Si2ON2 (space group Cmc21), holes / PBEsol on HSE06 bands / DOS effective mass including valley degeneracy at room temperature 2.7 m₀ / band-edge effective density of states at room temperature 11 ×10¹⁹ per cm³ / modeled Seebeck coefficient at a carrier concentration of 1 × 10¹⁸ cm⁻³ and 300 K 570 uV/K / calculated maximum power factor S²σ at room temperature 5.2 μW/(cm K²) / electronic dielectric constant 3.10 / static dielectric constant ε_0 5.9
BaZn(CO3)F2 (space group P63/m, hexagonal), n-type carriers / PBEsol on HSE06 bands / DOS effective mass including valley degeneracy at room temperature 0.53 m₀ / band-edge effective density of states at room temperature 0.97 ×10¹⁹ per cm³ / modeled Seebeck coefficient at a carrier concentration of 1 × 10¹⁸ cm⁻³ and 300 K -380 uV/K / calculated maximum power factor S²σ at room temperature 1.2 μW/(cm K²) / electronic dielectric constant 2.70 / static dielectric constant ε_0 13.6